First-principles data

Within r2SCAN, tin phosphide (Sn₃P₄) in P-43m, no. 215 is found to have a conventional cell volume of 177.1 Å³ and a number of formula units Z of 1.